When SrLaAg4 (Immm) is calculated with r2SCAN meta-GGA, the resistivity times mean free path along worst axis is 19.6 ×10⁻¹⁶ Ω m².

We ran DFT-LDA on HfAg2 (P4/nmm) and found that its bulk modulus is 144 GPa.